DFT results

SrIr2B2 (No. 70) / HSE06+SOC / Seebeck coefficient S of the undoped material at 300 K 7 μV/K / Seebeck coefficient S of the undoped material at 600 K 17 μV/K / Seebeck coefficient S of the undoped material at 900 K 24 μV/K